Calculated properties

Compound & Space group & Functional & Unit cell volume [Å³] & Number of formula units Z \\
\hline
Mo$_{2}$InC (molybdenum indium carbide) & P$\bar{6}$m2, No. 187 & hybrid DFT (HSE06) & 56.61 & 1 \\